Computed values

Compound & Symmetry & Functional & Result \\
\hline
Al$_5$AsSb$_4$ & I$\bar{4}$ & r²SCAN & volume of the unit cell 561.6 Å³; number of formula units Z 2 \\
AlScY$_2$N$_4$ & R$\bar{3}$m & DFT-LDA & volume of the unit cell (hexagonal axes, 24 atoms) 281.1 Å³ \\
Sr$_2$As$_2$O$_7$ (strontium pyroarsenate) & C2/m & r²SCAN & volume of the unit cell 357.1 Å³; number of formula units Z 2 \\
Al$_3$Ga$_2$N$_3$P$_2$ & R3m & PET-OMAD-S (machine-learned potential) & volume of the unit cell (hexagonal axes) 422.8 Å³; number of atoms in the cell 30; volume per atom 14.09 Å³ \\